Computed values

According to DFT-PBEsol, Cs₂AuMnBr₆ in I4/mmm, no. 139 has a cell volume V (Z = 2) of 634.3 Å³. At the DFT-r2SCAN level, Ca4PtAu in C2/c shows a volume of the conventional unit cell of 696.5 Å³, a number of formula units Z of 4 and a volume per atom of 29.02 Å³. At the DFT-r2SCAN level, double perovskite Sr₂DyNbO₆ shows a unit cell volume of 281.8 Å³, a number of formula units Z of 2 and a volume per atom of 14.09 Å³. According to DFT-r2SCAN, TiGeO₄ in Cmmm, no. 65 has a unit-cell volume of 118.6 Å³, a number of formula units Z of 2 and a volume per atom of 9.880 Å³. At the MACE-MPA-0 (machine-learned potential) level, double perovskite Sr₂CaIrO₆ (remark: not the ground state) shows a conventional cell volume of 284.6 Å³, a number of atoms in the cell of 20 and a volume per atom of 14.23 Å³. At the DFT-PBEsol level, Ti₄PSb₃ in Cmmm, no. 65 shows a unit cell volume of 311.1 Å³ and a number of formula units Z of 2. According to SevenNet-0 (machine-learned potential), MgCu₂GeO₄ in I-4, no. 82 has a conventional cell volume of 195.9 Å³ and a number of formula units Z of 2. At the PET-OMat-S (machine-learned potential) level, Ag₄Zn₅Al in P4/mmm, no. 123 shows a volume of the unit cell (Z = 1) of 161.9 Å³. At the Stillinger-Weber (force field) level, Cd₄HgS₅ in I-4m2, no. 119 shows a cell volume of 497.9 Å³ and a number of formula units Z of 2. According to DFT-r2SCAN, Y₂RuPt in P4/mmm, no. 123 has a volume of the conventional unit cell (Z = 1) of 81.00 Å³. According to DFT (LDA), Cs₂CdS₂ in Ibam, no. 72 has a unit cell volume of 642.0 Å³ and a number of formula units Z of 4. At the revPBE level, Pb₂LaPO₆ in Fm-3m, no. 225 shows a cell volume V of 558.8 Å³ and a number of formula units Z of 4. According to r²SCAN+U, LiWO₃ in Cc, no. 9 has a unit cell volume of 206.4 Å³ and a number of formula units Z of 4. According to rMS-RPBEl, Cd₄SnSiO₈ in F-43m, no. 216 has a unit cell volume (56 atoms) of 748.0 Å³. According to DFT-PBEsol, LuS in F-43m has a volume of the conventional unit cell (8 atoms) of 204.3 Å³. At the DFT-r2SCAN level, Li₂Mg₃W₅N₁₀ in Cmcm, no. 63 shows a unit cell volume of 770.4 Å³ and a number of atoms in the cell of 80. At the DFT-r2SCAN level, MgVO₃ in Pnma, no. 62 shows a cell volume (20 atoms) of 188.6 Å³. At the DFT-r2SCAN level, Cs₂PbMgBr₆ in P4/mmm, no. 123 shows a volume of the conventional unit cell of 368.8 Å³ and a number of formula units Z of 1. At the DFT-r2SCAN level, Sr2MgAs2 in Cmc21 shows a cell volume of 577.3 Å³ and a number of formula units Z of 4. At the PBE+U level, SrScFeO₄ in P2₁2₁2₁, no. 19 shows a unit-cell volume of 411.9 Å³ and a number of atoms in the cell of 28. At the DFT-HSE06 level, Au₂SiSe₃ in Cmc2₁, no. 36 (remark: doubtful: it relaxed to a cell whose proportions differ from the given one's by over 8%) shows a unit cell volume (24 atoms) of 723.8 Å³ and a volume per atom of 30.16 Å³. At the r²SCAN+rVV10 level, ScSiBi₄ in Cmcm, no. 63 shows a volume of the conventional unit cell of 712.3 Å³ and a number of atoms in the cell of 24. At the r²SCAN+rVV10 level, NaN5 in C2/c shows a cell volume of 352.1 Å³ and a number of formula units Z of 4. At the DFT-PBEsol level, Hf6MnZn5 in Immm shows a cell volume V (Z = 2) of 406.9 Å³. According to DFT-r2SCAN, BaSr₂O₃ in P-3m1, no. 164 has a unit cell volume of 110.9 Å³, a number of formula units Z of 1 and a volume per atom of 18.48 Å³. At the SOGGA11 level, Ba4Mg2CuAuSn4 in Imm2 shows a unit-cell volume of 865.5 Å³, a number of formula units Z of 2 and a volume per atom of 36.06 Å³. According to DFT-r2SCAN, SrCaAlGa in F-43m, no. 216 has a cell volume of 440.5 Å³ and a number of formula units Z of 4. According to DFT-r2SCAN, Y₄In₃Ga in P4/mmm, no. 123 has a volume of the conventional unit cell of 204.0 Å³ and a number of atoms in the cell of 8. At the r²SCAN+D4 level, In₄Se₃S in P3m1, no. 156 shows a conventional cell volume (8 atoms) of 232.0 Å³ and a volume per atom of 29.00 Å³. At the r²SCAN+rVV10 level, O1-nickel dioxide in P-3m1, no. 164 shows a cell volume of 28.59 Å³ and a number of atoms in the cell of 3. At the SevenNet-0 (machine-learned potential) level, La₂NiCu in Fm-3m, no. 225 shows a volume of the conventional unit cell (16 atoms) of 367.1 Å³. At the MS-PBEl level, CrRu₃ in Pmm2, no. 25 shows a cell volume of 51.96 Å³ and a number of atoms in the cell of 4.